| Compound | Space group | Case | Theory | Remark | Result |
|---|---|---|---|---|---|
| rhombohedral LiNi3CoO8 | R-3m, no. 166 | temperature: 300 | Boltzmann equation in PET-MAD, on a structure that the potential relaxed and DFT didn't | - | orientationally averaged κph at T = 300 K from the BTE with MLIP force constants 29.69 W/(m·K); BTE-calculated κ_latt in the direction of easiest heat flow at 300 K (ML interatomic potential) 32.42 W/(m·K); lattice thermal conductivity along the least conductive direction at 300 K (BTE, machine-learned potential) 24.24 W/(m·K); ratio of largest to smallest principal lattice thermal conductivity at 300 K from the phonon Boltzmann equation with a machine-learnt potential 1.34; mean phonon thermal conductivity κph at 300 K for isotopically pure material (Boltzmann transport, machine-learned force field) 30.61 W/(m·K); average phonon linewidth as a percentage of frequency at 300 K from a BTE calculation with a machine learning potential (MLP) 1.10 % |
| Fd-3m LaMg2(110) on Ia-3 Dy2O3(110) | - | - | r2SCAN+rVV10 with HSE06 band edges | this method failed a lab check: a barrier's change between two metals on one substrate; 4f levels left out | ΦBn 0.80 eV; ΦBp 4.69 eV |
| trigonal ordered Hg0.5Cd0.5S | P3m1, no. 156 | n-type conduction | r2SCAN+SOC | The undoped crystal's own electrons and holes change the coefficient by 10 μV/K or more up to 10¹⁸ per cm³ at 900 K, and the second set's often at heavier doping and lower temperature too. Those values hang on the gap, and on giving electrons and holes the same relaxation time. r2SCAN usually makes a gap too narrow. HSE06 gives these bands a gap of 1.17 eV | S (600 K, doping 1e+18 cm⁻³) -276 μV K⁻¹; S (600 K, doping 1e+19 cm⁻³) -117 μV K⁻¹ |
| tetragonal Cu5AgP2 | P4/nmm, no. 129 | - | r2SCAN+rVV10 | - | formation enthalpy -0.07 eV per atom |
| rhombohedral yttrium orthoborate (YBO3) | R32, no. 155 | - | r2SCAN+rVV10 | - | modulus of rigidity 39 GPa; modulus of elasticity 108 GPa |
| rhombohedral silver(I) hexafluoroantimonate (AgSbF6) | R-3, no. 148 | at 12 GPa | PET-MAD-S 1.6 (machine-learned potential) | - | frequency of the lowest Γ-point optical mode (negative values denote imaginary frequencies) 58.32 1/cm |
| orthorhombic Al2CrCl8 | Pca2_1, no. 29 | - | r2SCAN+U+rVV10 | - | Nv at 300 K 3.7e+20 per cm³; energy offset ΔE to the next same-spin valence band 0.00 eV; depth of the opposite-spin valence-band top below the VBM 1.84 eV |
| orthorhombic Cs(NH3)NH2 | Pnma, no. 62 | O_N defect, direct coordinates 0.49 0.25 0.74, Wyckoff symbol 4c | HSE | - | transition level ε(+/−) measured from the VBM 3.32 eV; transition level ε(+/−) measured down from the CBM 0.61 eV |
| tetragonal BaMgAsF | P4/nmm, no. 129 | As_F defect | r2SCAN with HSE06 band edges | further charges may be stable | zero-phonon line (ZPL) for electron capture at q = +1 1.37 eV; Franck-Condon shift dFC for capture of an electron by a center of charge +1 0.44 eV; mean phonon energy Eph for capture of an electron by the +1 charge state 31 meV; lower-bound estimate of the Huang–Rhys parameter S for electron trapping in charge state +1 14.2; classical ΔEb for nonradiative electron capture at charge +1 0.49 eV; PL peak position for radiative electron capture by the +1 charge state 0.93 eV |
| trigonal ZrPd2O6 | P-31m, no. 162 | - | HSE06+BSE | - | lowest bright exciton energy 2.555 eV |
| monoclinic MgMn4O8 | C2, no. 5 | S_O defect (site 4 of 4), substitution level 1/16 | PBEsol+DMFT | - | largest persistent d-electron local moment in the paramagnet 3.898 μB; max. instantaneous d moment 3.978 μB |
| tetragonal Sc4TaIr5 | P4/mmm, no. 123 | - | r²SCAN | - | L* 74; CIE 1976 a* coordinate 6; color parameter b* 12; CIELAB chroma C* 14 |